Simulation summary

[r2SCAN] ScFeRu2C (P4/mmm): volume-normalized absorption cross section of a small nanosphere in water (400–700 nm) = 9.3 μm²/μm³, volume-normalized absorption cross section of a small nanosphere in water (700–1350 nm) = 4.1 μm²/μm³
[r2SCAN+rVV10] Pm-3m LaZn(110) on C2/m Lu2Si2O7(110) (remark: this method failed a lab check: work of separation): ideal work of separation (W_sep) = 1.08 J/m^2
[r2SCAN shifted to the HSE06 gap] TiCu4Te4 (I-42m, No. 121): refractive index for 589 nm light polarised normal to the c axis = 5.19, refractive index along the c axis at 589 nm = 4.84
[r2SCAN + spin-orbit coupling] CdSb-type zinc monoarsenide (remark: The undoped crystal's own electrons and holes change the coefficient by 10 μV/K or more up to 10¹⁸ per cm³ at 600 K and up to 10¹⁹ at 900 K, and the second set's often at heavier doping and lower temperature too. Those values hang on the gap, and on giving electrons and holes the same relaxation time. r2SCAN usually makes a gap too narrow. HSE06 gives these bands a gap of 0.90 eV): σ_c/τ (undoped, 300 K) = 2.6e-05 ×10¹⁸ per Ω m s, σ_c/τ (undoped, 600 K) = 0.026 ×10¹⁸ per Ω m s, σ_c/τ (undoped, 900 K) = 0.33 ×10¹⁸ per Ω m s
[r2SCAN] Zn2PtCa (Cmcm, No. 63): E_form = -0.66 eV per atom
[r2SCAN] Al2PdNi3Hf2 (P3m1, No. 156): DOS at E_F with SOC = 0.61 per eV per atom
[r2SCAN, against HSE06's band edges] Ga4SnO8 (C2/m), interstitial Cu: trap depth of the deepest defect level, relative to the nearest band edge = 1.67 eV
[r2SCAN] Mg3RuPd2Sn3 (P-62m): reflectivity at 450 nm = 46 %, reflectivity at 550 nm = 46 %, reflectivity at 633 nm = 51 %, reflectivity at 650 nm = 54 %